DFT results

r2SCAN+rVV10 run on KAuUSe3 (Cmcm) finished: n-type DOS effective mass = 4.9 m₀, conduction-band effective DOS at 300 K = 2.7e+20 cm^-3, E(next same-spin CB) − E(lowest CB) = 0.04 eV, separation between the spin-up and spin-down conduction band minima = 0.93 eV, hole mass = 3.5 m₀, hole density-of-states effective mass = 3.0 m₀